According to PBEsol, AgLaTe (P4/nmm) (uniaxial ε_[100] = +1.5%, ε_⊥ = 0) has a min. optical phonon freq. at Γ (imag. as negative) of 31.68 cm^-1.
At the PBEsol level, Ac2OH4 (R-3m) shows a min. optical phonon freq. at Γ (imag. as negative) of 70.81 cm^-1, an average ε_∞ of 6.044, a zero-frequency electronic refractive index (directional average) of 2.458 and a double refraction (n_e − n_o) of -0.013.
According to HISS+SOC, HfCu2Rb2S4 (C222) has a min. optical phonon freq. at Γ (imag. as negative) of 42.16 cm^-1.
At the PET-OMAD-S (machine-learned potential) level, Al3Ga2P3Sb2 (R3m) shows a min. optical phonon freq. at Γ (imag. as negative) of 35.98 cm^-1.
At the r²SCAN level, Sc3CdN (Pm-3m) shows a min. optical phonon freq. at Γ (imag. as negative) of 140.2 cm^-1.
At the Stillinger-Weber (force field) level, ZnCd5Se3Te3 (P3m1) shows a min. optical phonon freq. at Γ (imag. as negative) of 29.73 cm^-1.
At the optB88-vdW level, NbSiAs (P4/nmm) (using the NbSiSb cell parameters) shows a min. optical phonon freq. at Γ (imag. as negative) of 84.58 cm^-1.
According to PET-OMat-S (machine-learned potential), Sn4Ga2Pd2SrBa (Amm2) has a min. optical phonon freq. at Γ (imag. as negative) of 57.49 cm^-1.
According to PBEsol, In2Ni3Se2 (R-3m) (-2.25% (11-20) biaxial strain) has a min. optical phonon freq. at Γ (imag. as negative) of 84.22 cm^-1.
According to PBEsol, BiHg3ClI2 (Pm) (using the Cd3BiClI2 cell parameters) (remark: doubtful) has a min. optical phonon freq. at Γ (imag. as negative) of -28.70 cm^-1.
According to PBEsol, B2NSb (R3m) has a min. optical phonon freq. at Γ (imag. as negative) of -192.9 cm^-1.
According to PBEsol, Cu3Ag2Ge (R-3m) has a min. optical phonon freq. at Γ (imag. as negative) of 65.09 cm^-1, a phonon-limited basal-plane resistivity at 300 K of 13.87 uOhm cm, a c-axis electron-phonon resistivity at 300 K of 8.951 uOhm cm, a λ_e-ph of 0.403 and an electronic mean free path at T = 300 K of 9.726 nm.
According to r²SCAN, ThCr2Si2-type Co2LaP2 (under an applied pressure of 6 GPa) has a min. optical phonon freq. at Γ (imag. as negative) of 134.6 cm^-1.
At the SevenNet-0 (machine-learned potential) level, La2N (P4/mmm) shows a min. optical phonon freq. at Γ (imag. as negative) of 59.82 cm^-1.
At the PET-OMAD-S (machine-learned potential) level, MgY3N (Pm-3m) (-3% biaxial strain in the (001) plane) shows a min. optical phonon freq. at Γ (imag. as negative) of 119.6 cm^-1.
At the rigid-ion Morse (force field) level, Zn5Mg2O7 (Imm2) (Imm2 configuration, 29% heteroatomic pairs) shows a min. optical phonon freq. at Γ (imag. as negative) of 51.86 cm^-1.
At the PBEsol level, zirconium disulfide (Fd-3m) shows a min. optical phonon freq. at Γ (imag. as negative) of 60.04 cm^-1.
According to PET-MAD-S 1.6+D3(BJ) (machine-learned potential), zinc silicate (Pbam) has a min. optical phonon freq. at Γ (imag. as negative) of 80.26 cm^-1, a Tr(κ_L)/3 at 300 K of 7.304 W m⁻¹ K⁻¹ and a κ_l,avg (300 K, no isotope scattering) of 7.409 W m⁻¹ K⁻¹.
According to r2SCAN+D3(BJ)-ATM, HfAl2ZnO6 (R3) has a min. optical phonon freq. at Γ (imag. as negative) of 133.6 cm^-1, an average ε_∞ of 3.828, a zero-frequency electronic refractive index (directional average) of 1.957 and a double refraction (n_e − n_o) of -0.064.
According to PBEsol, W5AlTa4 (P4/mmm) has a min. optical phonon freq. at Γ (imag. as negative) of 47.87 cm^-1.
According to PBEsol, InP (I4/m) has a min. optical phonon freq. at Γ (imag. as negative) of 41.15 cm^-1.
At the PET-MAD-S 1.6 (machine-learned potential) level, AlIn6N7 (I-4m2) shows a min. optical phonon freq. at Γ (imag. as negative) of 64.25 cm^-1, a Tr(κ_L)/3 at 300 K of 58.26 W m⁻¹ K⁻¹, an in-plane (⊥ c) lattice thermal conductivity at 300 K of 68.89 W m⁻¹ K⁻¹ and a κ_l,avg (300 K, no isotope scattering) of 58.67 W m⁻¹ K⁻¹.
According to PET-OMAD-S (machine-learned potential), GaIn3P4 (Pmn21) has a min. optical phonon freq. at Γ (imag. as negative) of 50.66 cm^-1.
According to r²SCAN, Ag2MgSiS4 (I-4) has a min. optical phonon freq. at Γ (imag. as negative) of 31.79 cm^-1, a Tr(κ_L)/3 at 300 K of 0.790 W m⁻¹ K⁻¹, an in-plane (⊥ c) lattice thermal conductivity at 300 K of 0.809 W m⁻¹ K⁻¹, a lattice thermal conductivity parallel to c (300 K) of 0.750 W m⁻¹ K⁻¹ and a κ_l,avg (300 K, no isotope scattering) of 0.793 W m⁻¹ K⁻¹.